Computed values

crystal; symmetry; case; observed; theory; result
CdZn3S4; P3m1; +3% biaxial strain in the (0001) plane; -; mBJ; hole effective mass (harmonic mean over directions) 0.938 mₑ
Cu2LiSi2; I4/mmm; wavelength: 800, thickness: 10; -; GGA-PBEsol; "minimum plasma frequency over polarization directions 5.79 eV; plasma frequency anisotropy ωp,mid/ωp,max along the principal axes 1; optical reflectance for 800 nm light 72 %; quasi-static Q_LSPR (−ε1/ε2) at 800 nm 0.99; CIELAB lightness 80; CIE a* 4"
Zr3InC; Pm-3m; -; -; r2SCAN, from the optical spectrum; Drude plasma energy ħω_p 3.26 eV
Cu3Ta4; P6/mmm; -; -; anisotropic Eliashberg theory in PBEsol; Tc (aniso. Eliashberg) 1.8 K
SrSi2B2O8; P-3; -; -; r²SCAN; net magnetic moment μ 0.0 μ_B/atom
Zn2AsBr; R3m; sheet, 3 ML; -; PET-OMAD-S+D3(BJ) (machine-learned potential); cleaving energy 0.4 J/m²
B2 cobalt monoaluminide; -; (001) biaxial strain, ε = +0.8%; unstrained CoAl (Pm-3m): density = 6.04 g/cm³; GGA-PBEsol; "density ρ 6.283 g/cm^3; average distance from each atom to its closest neighbor 2.452 Å; min. Al–1NN distance 2.452 Å; maximum first-shell Al–neighbour separation r_max 2.452 Å; εzz (z normal to the (001) plane) -0.636 %"
antifluorite dilithium telluride; Fm-3m; -; -; r²SCAN; electron band mass 0.35 mₑ